Computed values

When Fe7WNi2 (Amm2) is calculated with PET-OMat-S (machine-learned potential), the cell volume (Z = 2) is 236.3 Å³. When MoVP (P-62m) is calculated with r2SCAN meta-GGA, the unit-cell volume (Z = 3) is 118.4 Å³. When Ag1 Fe3 (Pm-3m) is calculated with DFT-LDA, the unit cell volume (Z = 1) is 47.96 Å³. When half-Heusler HfPdSn is calculated with HSE06 hybrid DFT, the unit cell volume is 252.2 Å³ and the number of atoms in the cell is 12. When Sc4TeS2 (Cmcm) is calculated with r2SCAN+rVV10, the volume of the conventional unit cell is 565.0 Å³ and the number of formula units Z is 4. When Ba1 La1 N3 Nb2 O3 (Pc) is calculated with HSE06 hybrid DFT, the conventional cell volume is 275.2 Å³ and the number of atoms in the cell is 20. When K1 O6 Ta1 W1 (R3) is calculated with r2SCAN meta-GGA, the unit cell volume (hexagonal axes, Z = 9) is 1323 Å³. We ran SevenNet-l3i5+D3(BJ) (machine-learned potential) on In4 S2 Se1 Te1 (Cm) and found that its volume of the conventional unit cell (16 atoms) is 477.1 Å³.